formula, space group, case, theory, remark, result
InGaN2, Pna21, -, r2SCAN+rVV10, -, net spin moment 0.00 μB/atom
rhombohedral MgIr2Zn6, R-3m, -, DFT (r2SCAN), -, "real permittivity ε′ at 633 nm 1.0; optical dielectric constant (imaginary part, 633 nm) 16"
orthorhombic MgScAlS4, Imma, -, DFT (r2SCAN), -, unsigned quadrupole coupling constant (QCC) of Sc 7.87 MHz; position of the highest-frequency peak in the scandium NQR spectrum 1.63 MHz; EFG V_zz (Al) -0.69 ×10²¹ V/m²; asymmetry parameter of the electric field gradient at Al 0.86; unsigned quadrupole coupling constant (QCC) of Al 2.45 MHz; position of the highest-frequency peak in the aluminum NQR spectrum 0.665 MHz
D019 Ti3In, P63/mmc, -, DFT (r2SCAN), -, square root of the c-axis mean-square displacement (MSD) of Ti at 298 K 0.075 Å; √⟨u_⊥c²⟩ of Ti at 298 K 0.079 Å; square root of the c-axis mean-square displacement (MSD) of In at 298 K 0.074 Å; √⟨u_⊥c²⟩ of In at 298 K 0.070 Å
(0 1 0)-oriented monoclinic Fr2Zn2Te3 surface, C2/m, slab thickness = 11.2 Å, hybrid DFT (HSE06), doubtful: the cell's symmetry or starting geometry may have kept it from a lower structure, CBM depth below vacuum 2.28 eV
orthorhombic Ti2TaSn, Cmcm, -, DFT (r2SCAN), -, elastic stiffness constant C11 222 GPa; elastic stiffness constant C12 97.2 GPa; elastic stiffness constant C13 107 GPa; elastic stiffness constant C22 243 GPa; elastic stiffness constant C23 80.9 GPa; elastic stiffness constant C33 267 GPa
monoclinic Li6NIBr2, C2/m, -, DFT (r2SCAN), -, electron DOS effective mass 0.45 m_e; conduction band effective density of states N_c at 300 K 7.6e+18 per cm³; E_CB2 − E_CB1 0.20 eV; hole effective mass m_h* 4.3 m_e; valence-band density-of-states effective mass 11 m_e; effective density of states for holes at T = 300 K 8.6e+20 per cm³
trigonal SrZn2As2, P-3m1, zinc interstitial (Zn_i), r2SCAN with HSE06 band edges, -, number of unpaired electrons in the +2 charge state 0.00; number of unpaired electrons in the +1 charge state 1; number of unpaired electrons in the 0 charge state 0.00
orthorhombic SmAcO2I2, Pmma, -, DFT (r2SCAN), 4f moments left out, net spin moment 0.00 μB/atom
Pnma SrRuO3(010) on P4/nmm LaOF(001), -, -, r2SCAN+rVV10, -, closest atomic contact across the interface 1.97 Å; potential step due to the interface dipole -0.99 eV
PdSnSeS2, C2/m, -, DFT (LDA), doubtful: it includes the strain energy of another functional's geometry, ΔE_f -0.37 eV per atom
orthorhombic zinc sulphate, Pnma, "interstitial hydrogen atom (H_i), in the growth limit that most favours this defect", r2SCAN with HSE06 band edges, "By its imaginary polar vibration the perfect crystal would distort at 0 K, and these numbers are for the undistorted form", defect formation energy at the valence band maximum (q = +1) -2.21 eV; defect formation energy at the valence band maximum (q = -1) 6.89 eV
melilite-type Pr2Be2GeO7, -, at T = 600 K, DFT (r2SCAN), -, κ_L ∥ a (within one 100 nm grain) 2.9 W/m·K; b-axis κ_ph within one 100 nm crystallite 2.9 W/m·K; lattice thermal conductivity along the c axis within a single 100 nm grain 2.6 W/m·K
tetragonal BeCdSn2As4, I-4, at T = 600 K, r2SCAN+rVV10, -, 50% quantile of the κ_L-weighted phonon frequency distribution for a 100 nm grain size 49 1/cm; 90% quantile of the κ_L-weighted phonon frequency distribution for a 100 nm grain size 109 1/cm
Fm-3m Pt(100) on Pm-3m CsPbCl3(100), -, -, r2SCAN+rVV10, -, closest atomic contact across the interface 2.40 Å; potential step due to the interface dipole 0.984 eV
rhombohedral Cs4ZnSb2, R-3m, -, r2SCAN+rVV10 shifted to the HSE06 gap, -, theoretical blueshift of the absorption onset from the bandgap 0.54 eV; photon energy hν at the 10 per micron onset of direct absorption 2.37 eV; α at 589 nm (direct transitions only) 1.3 per μm; ideal solar cell efficiency for a 0.5 μm thick absorber with direct absorption only 14.9 %
monoclinic Sc3IrC4, C2/m, -, DFT (r2SCAN), -, interband ε_2 at 0.5 eV 9.1; interband ε_2 at 0.75 eV 17; interband ε_2 at 1 eV 21; interband ε_2 at 1.25 eV 18; interband ε_2 at 1.5 eV 16; interband ε_2 at 2 eV 12
rhombohedral Sr2PtAl, R3m, -, DFT (r2SCAN), -, minimum optical phonon frequency ω_min at the Γ point (imaginary modes negative) 67.50 1/cm
trigonal Ba3ScZr2O9, P-3m1, "strontium substituting for barium (Sr_Ba) (site 2 of 2), 1/6 substitution", TM, -, D(E) averaged from about 0.4 eV below to about 0.4 eV above E_F 0.623 states/eV per atom
In2O2.812Se0.188, Ia-3, random mixed crystal, DFT (r2SCAN), -, enthalpy of mixing 90.3 meV atom⁻¹; enthalpic interaction parameter 2.568 eV per shared site; ρ 6.96 g/cm³; departure of the cell volume from Vegard's law (positive if larger) 0.2 %
tetragonal Co2RhGa4, I4/mmm, -, DFT (r2SCAN), -, color coordinate L* 77; redness (a*) 1; b* value 3; chroma C* 3
TaNb5Sn2, P-4m2, -, DFT (r2SCAN), -, Ta 5d electron count per atom (filled states) 4.0; occupied Ta 5d band center relative to the Fermi level -1.79 eV; Nb 4d electron count per atom (filled states) 4.3; occupied Nb 4d band center relative to the Fermi level -1.78 eV; Sn 5s electron count per atom (filled states) 1.2; occupied Sn 5s band center relative to the Fermi level -8.36 eV
C7H8N2O4, P-1, -, r2SCAN+rVV10, -, elastic stiffness constant C11 95.0 GPa; elastic stiffness constant C12 6.0 GPa; elastic stiffness constant C13 9.8 GPa; elastic stiffness constant C22 16.3 GPa; elastic stiffness constant C23 15.0 GPa; elastic stiffness constant C33 36.9 GPa
cubic BaSrAuAs, F-43m, -, r2SCAN+rVV10, -, splitting of the top two valence bands 0.80 eV